Task: estimate the HSE06 result for the complex formed by a vacancy on the Ga sublattice and a Ca atom occupying a Ga lattice site in beta-Ga₂O₃ (C2/m) (remark: Ca_Ga–v_Ga(+3) can rearrange into a lower defect; the host may rearrange around Ca_Ga–v_Ga(+3); Ca_Ga–v_Ga can rearrange into a lower defect; shallow levels aren't counted).
Answer: highest stable charge state 3 e

Task: estimate the HSE06 result for the complex formed by a substitutional Zn atom and a substitutional Zn atom in diamond cubic Si (Fd3̄m) (remark: shallow levels aren't counted).
Answer: highest stable charge state 1 e and lowest stable charge state q_min -2 e

Q: What does HSE06 give for Ga on Al's site in alpha-Al2O3 (R-3c) (remark: shallow levels aren't counted)?
A: The highest stable charge state is 1 e.

Task: estimate the HSE06 result for Ga on Si's site in alpha-quartz SiO2 (P3221) (remark: shallow levels aren't counted).
Answer: highest stable charge state 1 e and lowest stable charge state q_min -1 e